Computed values

- rhombohedral ScInS$_2$ (#166), In self-interstitial, in the growth that favours it most: r2SCAN with HSE06 band edges formation energy with the Fermi level at midgap 0.76 eV
- rhombohedral K$_2$LiAlH$_6$ (#166), missing K atom, site 6c at 0 0 0.29, in equilibrium with the phases into which the crystal would decompose: r2SCAN with HSE06 band edges (remark: further charges may be stable) formation energy with the Fermi level at midgap 2.04 eV
- tetragonal Ag$_2$InGaSe$_4$ (#82), missing Ag atom, site 2c at 0 0.5 0.25, in the growth that favours it most: r2SCAN+rVV10 with HSE06 band edges formation energy with the Fermi level at midgap 0.18 eV
- Cu2CdGeSe3S (Cm), Li on Cd's site, in the growth that favours it most: r2SCAN with HSE06 band edges formation energy with the Fermi level at midgap 0.18 eV
- hexagonal Bi$_3$(TeO$_6$)(BO$_3$) (#173), missing B atom, in the growth that favours it most: r2SCAN with HSE06 band edges formation energy with the Fermi level at midgap 1.73 eV
- monoclinic InGa$_2$Te$_3$ (#12), I replacing Te, site 4i at 0.47 0 0.68, in the growth that favours it most: r2SCAN+rVV10 with HSE06 band edges formation energy with the Fermi level at midgap 0.78 eV
- triclinic La$_2$As$_4$O$_9$ (#2), missing O atom, site 2i at 0.15 0.6 0.64, in the growth that favours it most: r2SCAN with HSE06 band edges (remark: further charges may be stable) formation energy with the Fermi level at midgap 1.79 eV
- hexagonal ordered W$_{0.5}$Mo$_{0.5}$Se$_2$ (#187), antisite Mo on the W sublattice, in the growth that favours it most: r2SCAN+rVV10 with HSE06 band edges formation energy with the Fermi level at midgap -0.06 eV
- CdInSbTe (R3m), Te vacancy, in the growth that favours it most: r2SCAN+rVV10 with HSE06 band edges (remark: further charges may be stable) formation energy with the Fermi level at midgap 1.53 eV
- MgZn3O4 (Pmn21), Zn vacancy, site 2a at 0 0.83 0.5, in the growth that favours it most: r2SCAN with HSE06 band edges formation energy with the Fermi level at midgap 3.89 eV
- cubic ordered ZnTe$_{0.25}$Se$_{0.75}$ (#215), Al replacing Zn, in the growth that favours it most: r2SCAN+rVV10 with HSE06 band edges formation energy with the Fermi level at midgap -0.11 eV
- Cu2ZnSiTe3S (Cm), Te vacancy, site 4b at 0.12 0.24 0.73, in the growth that favours it most: r2SCAN with HSE06 band edges (remark: further charges may be stable) formation energy with the Fermi level at midgap 2.15 eV
- monoclinic ordered ZrSe$_{0.5}$S$_{1.5}$ (#12), Ni replacing Zr, site 4i at 0.25 0 0.12, in the growth that favours it most: r2SCAN+rVV10 with HSE06 band edges (remark: further charges may be stable) formation energy with the Fermi level at midgap 1.78 eV
- orthorhombic Hg$_2$ZnS$_3$ (#36), Li replacing Zn, in the growth that favours it most: r2SCAN with HSE06 band edges formation energy with the Fermi level at midgap 0.38 eV
- Cu2WO4 (P-1), Fe on Cu's site, site 2i at 0.22 0.7 0.4, in the growth that favours it most: r2SCAN with HSE06 band edges formation energy with the Fermi level at midgap 1.59 eV
- rhombohedral RbDyS$_2$ (#166), Rb self-interstitial, in the growth that favours it most: r2SCAN+rVV10 with HSE06 band edges formation energy with the Fermi level at midgap 1.60 eV
- rhombohedral Y$_3$ScO$_6$ (#148), missing O atom, site 18f at 0.03 0.21 0.4, in the growth that favours it most: r2SCAN with HSE06 band edges (remark: further charges may be stable) formation energy with the Fermi level at midgap -0.65 eV
- NaCl-type SrSe, Ba replacing Sr, in the growth that favours it most: r2SCAN+rVV10 with HSE06 band edges formation energy with the Fermi level at midgap 0.28 eV
- B8 MgTe, Zn replacing Mg, in the growth that favours it most: r2SCAN+rVV10 with HSE06 band edges formation energy with the Fermi level at midgap 0.81 eV
- monoclinic AgCdAlTe$_3$ (#8), missing Al atom, in the growth that favours it most: r2SCAN+rVV10 with HSE06 band edges (remark: further charges may be stable) formation energy with the Fermi level at midgap 0.94 eV
- triclinic Li$_4$WO$_5$ (#2), S replacing O, site 2i at 0.17 0.81 0.57, in the growth that favours it most: r2SCAN with HSE06 band edges (remark: further charges may be stable) formation energy with the Fermi level at midgap 1.90 eV
- triclinic Te$_3$SeO$_8$ (#2), S replacing O, site 2i at 0.32 0.36 0.07, in the growth that favours it most: r2SCAN+rVV10 with HSE06 band edges (remark: further charges may be stable) formation energy with the Fermi level at midgap 3.56 eV
- monoclinic Ca$_5$ZnO$_6$ (#12), antisite Zn on the Ca sublattice, site 4g at 0 0.34 0, in the growth that favours it most: r2SCAN with HSE06 band edges (remark: further charges may be stable) formation energy with the Fermi level at midgap 0.28 eV
- Al4GeO8 (C2/m), Ge on Al's site, site 4i at 0.24 0 0.64, in the growth that favours it most: r2SCAN with HSE06 band edges formation energy with the Fermi level at midgap 0.35 eV